HSE06 run on TiMn2O6 (space group P42/mnm, #136) finished: theoretical band gap Eg = 1.9 eV
PBEsol run on IrV7 (space group I4/mmm, #139) finished: lowest optical-branch frequency at the BZ center (negative for an imaginary mode) = 151.2 1/cm
r2SCAN run on Sn4Ir6La (space group P-6m2, #187) finished: ΔEf = -0.3 eV/atom
r2SCAN run on Zr6Fe2Au (space group Immm) finished: 4d-projected local density of states at the Fermi level per eV per zirconium atom = 0.77, 3d-projected local density of states at the Fermi level per eV per iron atom = 0.63, 5d-projected local density of states at the Fermi level per eV per gold atom = 0.10
r2SCAN run on Al2GaIn2As5 (space group R3m, #160), external pressure of 1 GPa finished: lowest optical-branch frequency at the BZ center (negative for an imaginary mode) = 36.55 1/cm
r2SCAN run on ThV2O7·2H2O (space group P-1) finished: bulk modulus B = 56 GPa
r2SCAN run on Zn5Ag4Sr2 (space group Fmmm, #69) finished: plasma energy ħω_p = 5.09 eV, root-mean-square Fermi velocity = 6.44 ×10⁵ m/s, resistivity–mean free path product (ρλ) = 13.4 ×10⁻¹⁶ Ω m², smallest intraband plasma frequency = 4.67 eV, largest principal value of ωp = 5.72 eV, best-axis ρλ = 10.4 ×10⁻¹⁶ Ω m²
LDA run on Al2CaSb2 (space group R-3m, #166) finished: DOS within ~0.2 eV of EF = 0.050 states/eV per atom
r²SCAN+U run on ULi6KO6 (space group R-3m, #166) finished: site-projected magnetic moment of U = 0.91 μB
r²SCAN+U run on Co5Ba5O14 (space group C2, #5) finished: average volume per atom = 14 Å³/atom
r2SCAN run on Ir3Ni2Sr (space group P6/mmm, #191), Mössbauer hyperfine parameters of 193Ir finished: iridium isomer shift referenced to metallic iridium = 1.46 mm/s
r2SCAN run on Rh3Zn8 (space group C2/m) finished: bulk modulus B = 151 GPa
r2SCAN run on silver thiophosphate (Ag3PS4) (space group Pmn21, #31) finished: phonon frequency ω of the mode with the highest Raman intensity = 402 1/cm, % of total integrated Raman intensity in the dominant peak = 42, scattering efficiency of the strongest Raman-active phonon = 3100 ×10⁻⁹ per cm per sr, combined scattering efficiency of all Raman-active modes = 7400 ×10⁻⁹ per cm per sr, average high-frequency dielectric constant ε∞ = 6.43
r²SCAN+rVV10 with HSE06 band edges run on cubic AlSb(100)/cubic InAs(100) stack, lattice match 3 finished: band offset VBM(film) − VBM(substrate) = 0.16 eV; vs experimental value: the interface of InAs with AlSb: valence band offset = 0.11 eV (AlSb's edge is the higher, 300 K)
r2SCAN run on TiCrAs (space group P-62m) finished: F_vib(50 K) = 38 meV atom⁻¹, F_vib(100 K) = 36 meV atom⁻¹, F_vib(200 K) = 22 meV atom⁻¹, F_vib(298 K) = -2 meV atom⁻¹, F_vib(600 K) = -117 meV atom⁻¹, F_vib(1000 K) = -330 meV atom⁻¹
r²SCAN+rVV10 run on melt-quenched amorphous gallium-germanium-antimony-tellurium (17 at.% Ga, 27 at.% Ge, 25 at.% Sb and 31 at.% Te) (remark: a learned potential made the glass) finished: density = 5.617 g/cm3, elastic modulus = 37.612 GPa, average atomic coordination = 3.330, average bond distance = 2.680 Å, ΔEf = -0.001 eV/atom
PBEsol run on AgZn2Nb (space group P4/mmm, #123) finished: ΔEf = -0.1 eV/atom
r²SCAN+U run on TiSmO3 (space group Pnma, #62), (001) facet, terminated by 2 O over O finished: shift of the outer O atoms toward the vacuum, relative to the slab midplane = -0.22 Å
HSE06+SOC run on chalcopyrite zinc germanium phosphide (space group I-42d, #122), p-type transport finished: peak thermoelectric power factor per relaxation time at 300 K for a thermopower magnitude of 100 μV/K or more = 14 ×10¹⁰ W/(m K² s)
PET-OMat-S (machine-learned potential) run on CuLi7 (space group C2/m, #12) finished: bulk modulus B = 17 GPa
r²SCAN+rVV10 run on SnPbCa2Te4 (space group P4/mmm, #123) finished: electron effective mass m* = 0.17 m_0
r2SCAN run on CuSr2Ge2Si (space group Fmmm, #69) finished: elastic stiffness C44 = 36.7 GPa, elastic stiffness C55 = 62.7 GPa, elastic stiffness C66 = 37.0 GPa
r2SCAN run on FrBiSe2O8 (space group R-3, #148) finished: Vzz at the Se nucleus = -6.14 ×10²¹ V/m², EFG asymmetry parameter η at the Se site = 0.00
r2SCAN run on Ti5Na4O12 (space group P-3, #147) finished: energy above the hull (EAH) = 0.0 meV atom⁻¹, cohesive energy of the solid = 5.93 eV/atom, density = 3.73 g/cm3
r2SCAN run on Ba3B2Ti3O12 (space group P-62m), -0.8% biaxial strain in the (0001) plane finished: lowest optical-branch frequency at the BZ center (negative for an imaginary mode) = -189.3 1/cm, mean high-frequency relative permittivity = 4.609, long-wavelength index of refraction (isotropic average) = 2.147, signed birefringence (nε − nω) = 0.178
r2SCAN run on GaRu2P (space group P4/mmm, #123) finished: average QTAIM charge of Ru = -0.23 e, average QTAIM charge of Ga = 0.53 e, average QTAIM charge of P = -0.07 e
HSE06+SOC run on α-ruthenium tetraphosphide (space group P21/c, #14), p-type transport finished: thermopower at 300 K for a doping level of 1e+18 cm⁻³ = 583 μV K⁻¹, thermopower at 300 K for a doping level of 1e+19 cm⁻³ = 386 μV K⁻¹, thermopower at 300 K for a doping level of 1e+20 cm⁻³ = 198 μV K⁻¹, thermopower at 300 K for a doping level of 1e+21 cm⁻³ = 68 μV K⁻¹
r2SCAN run on Al2Pd (space group I4/mmm, #139) finished: width of the photon-energy range with hyperbolic dispersion = 0.32 eV, average imaginary part of the interband relative permittivity (800–2500 nm) = 22
r2SCAN run on GaAg2Ca5 (space group I4/mcm, #140) finished: bulk modulus B = 33 GPa
r²SCAN+rVV10 run on TiCr4Te8 (space group P-3m1, #164) finished: Vzz at the Ti nucleus = -2.53 ×10²¹ V/m², EFG asymmetry parameter η at the Ti site = 0.00, size of the Ti NMR quadrupolar coupling CQ = 15.1 MHz, highest Ti NQR frequency = 3.24 MHz
r2SCAN run on V5Rb3O14 (space group P31m, #157) finished: high-frequency dielectric constant = 4.03, vibrational part of the static dielectric constant = 13.4, RI = 2.01, optical birefringence = 0.497, electronic zero-frequency reflectivity R(0) = 0.112, electronic polarizability αe = 41.8 Å³ per formula unit
r2SCAN run on PdCo2Ge2 (space group P4/mbm, #127) finished: Néel transition temperature = 101 K, mean-field critical temperature = 133 K, magnon bandwidth = 265 meV